crystal & space group & system & functional & relative DMFT spectral weight of the magnetic ions at the poorer gap edge (taken as 0 for no gap or a gap set by a wide band) [%] \\
\hline
rhombohedral AlV(BO$_{3}$)$_{2}$ & R$\bar{3}$ & double counting: following, bands: r2scan, kelvin: 600 & r²SCAN+DMFT at 600 K & 91 \\
orthorhombic V$_{13}$Rh$_{3}$ & Amm2 & - & r²SCAN+DMFT at 600 K with a fixed double counting & 0.00 \\
KTlHfTiTe4 & P2/m & j: 0.1, double counting: fixed, bands: r2scan, kelvin: 600 & r²SCAN+DMFT at 600 K with J = 0.1 eV and a fixed double counting & 0.00 \\
Mn$_{2}$GaC MAX phase & P6$_{3}$/mmc & double counting: fixed, kelvin: 600 & r²SCAN+DMFT at 600 K with a fixed double counting & 0.00 \\